Calculated properties

When Bi4As2S3 in Pnma is calculated with HSE06+D3, the ΔE_f is -0.20 eV per atom. We ran Boltzmann equation in the hybrid HSE06 on TiGeO4 in I4_1md and found that its κ_C/(κ_P + κ_C) at 300 K (phonon BTE, HSE06) is 11.30 %, its κ_ph anisotropy ratio (max/min, 300 K, HSE06-BTE) is 1.05, its phonon thermal conductivity κ_ph in the direction where it is lowest, from the Boltzmann equation with HSE06 at 300 K is 8.28 W/(m·K), its mean frequency-normalised phonon linewidth at 300 K from HSE06 Boltzmann transport is 3.53 % and its Tr(κ_ph)/3 at 300 K at the HSE06 level is 8.5 W/(m·K). When GaSn5 in Cmmm is calculated with r²SCAN, the Re ε_r at 633 nm wavelength is -41 and the imaginary relative permittivity (2nk) at 633 nm is 32. We ran GGA-PBEsol on Ru5Cu in P-62m and found that its K_0 is 315 GPa. We ran r²SCAN on Ni3AuN in Pm-3m and found that its ω_p is 4.23 eV, its rms Fermi velocity ⟨v_F²⟩^(1/2) is 3.17 ×10⁵ m/s, its λ × ρ_0 is 9.39 ×10⁻¹⁶ Ω m² and its charge-current spin polarization P_j is 10 %. We ran r²SCAN on HfTi2Ag in P4/mmm and found that its ω_p is 2.20 eV, its rms Fermi velocity ⟨v_F²⟩^(1/2) is 2.34 ×10⁵ m/s, its λ × ρ_0 is 26.7 ×10⁻¹⁶ Ω m², its lowest free-carrier plasma energy is 2.19 eV, its largest principal plasma frequency is 2.20 eV and its product of resistivity and electron mean free path along the most favourable axis is 24.4 ×10⁻¹⁶ Ω m². We ran r2SCAN + SOC on Ga4AlSb5 in R3m (remark: The undoped crystal's own electrons and holes change the coefficient by 10 μV/K or more up to 10¹⁸ per cm³ at 600 K and up to 10¹⁹ at 900 K, and the second set's often at heavier doping and lower temperature too. Those values, of which some even have their sign reversed, hang on the gap, and on giving electrons and holes the same relaxation time. r2SCAN usually makes a gap too narrow. HSE06 gives these bands a gap of 0.76 eV) and found that its a-axis electrical conductivity per relaxation time σ/τ of the undoped material at 300 K is 0.00031 ×10¹⁸ per Ω m s, its a-axis electrical conductivity per relaxation time σ/τ of the undoped material at 600 K is 0.047 ×10¹⁸ per Ω m s, its a-axis electrical conductivity per relaxation time σ/τ of the undoped material at 900 K is 0.38 ×10¹⁸ per Ω m s, its c-axis electrical conductivity per relaxation time σ/τ of the undoped material at 300 K is 0.00024 ×10¹⁸ per Ω m s, its c-axis electrical conductivity per relaxation time σ/τ of the undoped material at 600 K is 0.030 ×10¹⁸ per Ω m s and its c-axis electrical conductivity per relaxation time σ/τ of the undoped material at 900 K is 0.25 ×10¹⁸ per Ω m s. We ran r²SCAN on Fe2Pd6Ag in C2/m and found that its mean atoms-in-molecules (AIM) charge on Fe is 0.73 e, its mean atoms-in-molecules (AIM) charge on Pd is -0.26 e and its mean atoms-in-molecules (AIM) charge on Ag is 0.12 e. When amorphous Zn79Si21 oxide is calculated with r2SCAN+rVV10 (remark: a learned potential made the glass), the material density is 4.71 g/cm³. When p-type carriers in stillwellite-type barium borophosphate is calculated with r2SCAN + SOC, the S (900 K, doping 1e+18 cm⁻³) is 730 μV/K, the S (900 K, doping 1e+19 cm⁻³) is 532 μV/K, the S (900 K, doping 1e+20 cm⁻³) is 333 μV/K and the S (900 K, doping 1e+21 cm⁻³) is 132 μV/K. We ran r2SCAN+rVV10 on Na4LiCe3Se8 in R-3m and found that its ΔE_f is -1.71 eV per atom. We ran r2SCAN shifted to the HSE06 gap on Rb2Cu2TiS4 in P4_2/mcm and found that its direct-transition absorption onset at α = 1 × 10⁴ cm⁻¹ is 3.07 eV, its calculated absorption onset relative to the band gap is 0.44 eV, its direct-transition absorption onset at α = 10 × 10⁴ cm⁻¹ is 3.30 eV, its α_direct at λ = 589 nm is 0.00 per μm and its ideal solar cell efficiency for a 0.5 μm thick absorber with direct absorption only is 3.2 %. We ran r²SCAN on LaEu2Pt3Pb3 in Amm2 and found that its lanthanum electric field gradient (V_zz) is -5.13 ×10²¹ V/m², its unsigned quadrupole coupling constant (QCC) of La is 25.6 MHz, its highest ν_NQR(La) is 5.47 MHz and its europium electric field gradient (V_zz) is 3.13 ×10²¹ V/m². We ran HSE on FrRb2NaRu2O8 in P-3m1 and found that its calculated bandgap energy is 2.62 eV. When In3N2P in Cmc2_1 is calculated with GW (G0W0 from r2SCAN), the calculated smallest valence-to-conduction band gap at the same k-point is 0.693 eV. When AuPd2Sn2Sb in R-3m is calculated with HSE (remark: doubtful), the density of states within about 0.2 eV of the Fermi energy is 0.362 states/eV per atom.